First-principles data

Formula & Space group & Method & Result & experiment \\
\hline
Ta2MnB2 & Immm & r2SCAN & distance to the convex hull 42 meV/atom; cohesion energy 6.97 eV per atom; density of states at the Fermi level 0.45 per eV per atom; bare Sommerfeld coefficient 5.25 mJ/(mol K²); theoretical density 12.87 g/cm^3; ΔE$_{f}$ with SOC -0.668 eV per atom & - \\
Ni3Si2 & Cmcm & r2SCAN & distance to the convex hull 3 meV/atom; cohesion energy 5.16 eV per atom; density of states at the Fermi level 0.29 per eV per atom; bare Sommerfeld coefficient 3.45 mJ/(mol K²); theoretical density 6.94 g/cm^3 & Ni3Si2 (orthorhombic, Cmc21): density 6.71 g/cm³ (calculated from X-ray lattice constants) \\
wurtz-stannite AgCd$_{2}$GaSe$_{4}$ & - & r2SCAN+rVV10 & constant-volume heat capacity (Cv, 50 K) 85.6 J/(mol K); constant-volume heat capacity (Cv, 100 K) 144.8 J/(mol K); constant-volume heat capacity (Cv, 200 K) 181.6 J/(mol K); constant-volume heat capacity (Cv, 298 K) 191.2 J/(mol K); constant-volume heat capacity (Cv, 600 K) 197.6 J/(mol K); constant-volume heat capacity (Cv, 1000 K) 198.4 J/(mol K) & - \\
Hf3B3C & Cmcm & r2SCAN & distance to the convex hull 38 meV/atom; cohesion energy 7.45 eV per atom; density of states at the Fermi level 0.25 per eV per atom; bare Sommerfeld coefficient 4.06 mJ/(mol K²); theoretical density 11.9 g/cm^3; ΔE$_{f}$ with SOC -0.983 eV per atom & - \\
ZrTi$_{5}$ & C2/c, monoclinic & r2SCAN & distance to the convex hull 28 meV/atom; cohesion energy 4.82 eV per atom; density of states at the Fermi level 0.77 per eV per atom; bare Sommerfeld coefficient 10.86 mJ/(mol K²); theoretical density 5.03 g/cm^3 & - \\
compound NiSn & - & r2SCAN & volume change on formation from the elements -10.7 %; enthalpy of formation -52.6 kJ/mol; ΔE vs. competing phases -3.6 kJ/mol; Young modulus 144 GPa; volume modulus of elasticity 125 GPa; modulus of rigidity 55 GPa & - \\
L12 TaRh$_{3}$ & - & PBEsol+DMFT & electronic specific heat coefficient C$_{el}$/T 5.244 mJ/(mol K²) & - \\
SrAl$_{3}$B & P4mm, tetragonal & PET-MAD, harmonic, at constant volume, on a structure that the potential relaxed and DFT didn't & lattice specific heat C$_{v}$ at 298 K (harmonic phonons, ML potential) 104.0 J/(mol K) & - \\
TiCu$_{4}$Ag & F$\bar{4}$3m, cubic & r2SCAN, harmonic & r2SCAN first phonon gap ω$_{top}$/ω$_{bottom}$ (no gap = 1) 1.07; vibrational zero-point energy at the r²SCAN level 30.9 meV/atom; r2SCAN phonon entropy S$_{ph}$(298 K) 199.8 J/(mol K) & - \\
Cs$_{2}$Sb$_{3}$O$_{8}$ & C2/m, monoclinic & r2SCAN & distance to the convex hull 111 meV/atom; cohesion energy 4.01 eV per atom; density of states at the Fermi level 0.13 per eV per atom; bare Sommerfeld coefficient 3.9 mJ/(mol K²); theoretical density 5.18 g/cm^3; ΔE$_{f}$ with SOC -1.564 eV per atom & - \\
AgCrP$_{2}$S$_{6}$ & P2/c, monoclinic & r2SCAN+rVV10 & constant-volume heat capacity (Cv, 50 K) 53 J/(mol K); constant-volume heat capacity (Cv, 100 K) 114 J/(mol K); constant-volume heat capacity (Cv, 200 K) 183 J/(mol K); constant-volume heat capacity (Cv, 298 K) 212 J/(mol K); constant-volume heat capacity (Cv, 600 K) 238 J/(mol K); constant-volume heat capacity (Cv, 1000 K) 245 J/(mol K) & - \\
Rb$_{3}$ZnH$_{5}$ & I4/mcm, tetragonal & r2SCAN & constant-volume heat capacity (Cv, 50 K) 70.2 J/(mol K); constant-volume heat capacity (Cv, 100 K) 96.3 J/(mol K); constant-volume heat capacity (Cv, 200 K) 126.9 J/(mol K); constant-volume heat capacity (Cv, 298 K) 150.3 J/(mol K); constant-volume heat capacity (Cv, 600 K) 189.9 J/(mol K); constant-volume heat capacity (Cv, 1000 K) 208.8 J/(mol K) & - \\
YPd$_{2}$Ge$_{2}$ & I4/mmm, tetragonal & PBEsol+DMFT & electronic specific heat coefficient C$_{el}$/T 5.550 mJ/(mol K²) & - \\
ScNiCuAl & F-43m & r2SCAN & distance to the convex hull 20 meV/atom; cohesion energy 4.55 eV per atom; density of states at the Fermi level 0.55 per eV per atom; bare Sommerfeld coefficient 5.16 mJ/(mol K²); theoretical density 5.72 g/cm^3 & - \\
Ca3Au2In & P4/mmm & r2SCAN & distance to the convex hull 32 meV/atom; cohesion energy 3.31 eV per atom; density of states at the Fermi level 0.53 per eV per atom; bare Sommerfeld coefficient 7.56 mJ/(mol K²); theoretical density 6.95 g/cm^3; ΔE$_{f}$ with SOC -0.735 eV per atom & - \\
Sc$_{2}$Rh$_{4}$ZnAgB & I4mm, tetragonal & PBEsol+DMFT & electronic specific heat coefficient C$_{el}$/T 3.582 mJ/(mol K²) & - \\
Nb3W2Mo & P4/mmm & PBEsol+DMFT & electronic specific heat coefficient C$_{el}$/T 8.766 mJ/(mol K²) & - \\
Sc$_{3}$Ag$_{4}$Al$_{2}$ & C2/m, monoclinic & r2SCAN & distance to the convex hull 70 meV/atom; cohesion energy 3.72 eV per atom; density of states at the Fermi level 0.57 per eV per atom; bare Sommerfeld coefficient 12.15 mJ/(mol K²); theoretical density 6.07 g/cm^3 & - \\
TaON & I4$_{1}$md, tetragonal & r2SCAN & S$_{vib}$(50 K) 4.2 J/(mol K); S$_{vib}$(100 K) 15.6 J/(mol K); S$_{vib}$(200 K) 39.3 J/(mol K); S$_{vib}$(298 K) 59.1 J/(mol K); S$_{vib}$(600 K) 102.6 J/(mol K); S$_{vib}$(1000 K) 138.6 J/(mol K) & - \\
CsTlY$_{2}$S$_{4}$ & P$\bar{6}$m2, hexagonal & r2SCAN+rVV10 & S$_{vib}$(50 K) 47.2 J/(mol K); S$_{vib}$(100 K) 115.2 J/(mol K); S$_{vib}$(200 K) 222.4 J/(mol K); S$_{vib}$(298 K) 295.2 J/(mol K); S$_{vib}$(600 K) 430.4 J/(mol K); S$_{vib}$(1000 K) 532.0 J/(mol K) & - \\
Ba3Fe2ScO9 & P-3m1 & r2SCAN+U & distance to the convex hull 37 meV/atom; density of states at the Fermi level 0.25 per eV per atom; bare Sommerfeld coefficient 8.8 mJ/(mol K²); theoretical density 6.14 g/cm^3 & - \\
HgSiSe$_{2}$ & I4/mcm, tetragonal & r2SCAN+rVV10 & distance to the convex hull 99 meV/atom; cohesion energy 3.02 eV per atom; density of states at the Fermi level 0.18 per eV per atom; bare Sommerfeld coefficient 1.72 mJ/(mol K²); theoretical density 5.61 g/cm^3; ΔE$_{f}$ with SOC -0.270 eV per atom & - \\
Sc$_{5}$GeTe$_{4}$ & I4/m, tetragonal & r2SCAN & constant-volume heat capacity (Cv, 50 K) 88 J/(mol K); constant-volume heat capacity (Cv, 100 K) 174 J/(mol K); constant-volume heat capacity (Cv, 200 K) 226 J/(mol K); constant-volume heat capacity (Cv, 298 K) 238 J/(mol K); constant-volume heat capacity (Cv, 600 K) 247 J/(mol K); constant-volume heat capacity (Cv, 1000 K) 248 J/(mol K) & - \\
Ba$_{5}$SrCa$_{2}$ & Pmc2$_{1}$, orthorhombic & r2SCAN & distance to the convex hull 0.0 meV/atom; cohesion energy 2.04 eV per atom; density of states at the Fermi level 0.44 per eV per atom; bare Sommerfeld coefficient 8.24 mJ/(mol K²); theoretical density 3.02 g/cm^3 & - \\
ZrRuIrIn & I$\bar{4}$m2, tetragonal & PBEsol+DMFT & electronic specific heat coefficient C$_{el}$/T 0.964 mJ/(mol K²) & - \\
SrRhAl$_{6}$ & P4/mmm, tetragonal & r2SCAN & distance to the convex hull 55 meV/atom; cohesion energy 4.06 eV per atom; density of states at the Fermi level 0.32 per eV per atom; bare Sommerfeld coefficient 6.08 mJ/(mol K²); theoretical density 3.71 g/cm^3 & - \\
WCl$_{6}$ & P$\bar{3}$m1, trigonal & r2SCAN+rVV10 & S$_{vib}$(50 K) 41.3 J/(mol K); S$_{vib}$(100 K) 96.6 J/(mol K); S$_{vib}$(200 K) 183.4 J/(mol K); S$_{vib}$(298 K) 244.3 J/(mol K); S$_{vib}$(600 K) 360.5 J/(mol K); S$_{vib}$(1000 K) 448.7 J/(mol K) & WCl6 (R-3): standard entropy 57 cal/(mol K) (298 K) \\
YZr$_{2}$Sn & Cmcm, orthorhombic & r2SCAN & distance to the convex hull 0.0 meV/atom; cohesion energy 5.23 eV per atom; density of states at the Fermi level 0.48 per eV per atom; bare Sommerfeld coefficient 4.48 mJ/(mol K²); theoretical density 6.29 g/cm^3; ΔE$_{f}$ with SOC -0.544 eV per atom & - \\
LiPd$_{2}$In & I4/mmm, tetragonal & r2SCAN & distance to the convex hull 0.0 meV/atom; cohesion energy 3.68 eV per atom; density of states at the Fermi level 0.23 per eV per atom; bare Sommerfeld coefficient 2.12 mJ/(mol K²); theoretical density 8.96 g/cm^3 & - \\
KLi6IrO6 & R-3m & r2SCAN & constant-volume heat capacity (Cv, 50 K) 25 J/(mol K); constant-volume heat capacity (Cv, 100 K) 76 J/(mol K); constant-volume heat capacity (Cv, 200 K) 185 J/(mol K); constant-volume heat capacity (Cv, 298 K) 252 J/(mol K); constant-volume heat capacity (Cv, 600 K) 319 J/(mol K); constant-volume heat capacity (Cv, 1000 K) 337 J/(mol K) & - \\
Sr$_{2}$PdAl$_{4}$Si$_{3}$ & P$\bar{4}$m2, tetragonal & r2SCAN & distance to the convex hull 95 meV/atom; cohesion energy 4.02 eV per atom; density of states at the Fermi level 0.22 per eV per atom; bare Sommerfeld coefficient 5.1 mJ/(mol K²); theoretical density 3.92 g/cm^3 & - \\
Ni$_{4}$Pt$_{3}$ & Immm, orthorhombic & r2SCAN & distance to the convex hull 6 meV/atom; cohesion energy 5.21 eV per atom; density of states at the Fermi level 1.02 per eV per atom; bare Sommerfeld coefficient 16.87 mJ/(mol K²); theoretical density 15.22 g/cm^3; ΔE$_{f}$ with SOC -0.107 eV per atom & - \\